Simulation summary

Task: estimate the PBEsol with its own U and V result for Magnéli phase tetratitanium heptoxide (after r2SCAN+U structural relaxation).
Answer: spin moment of Ti 0.70 μB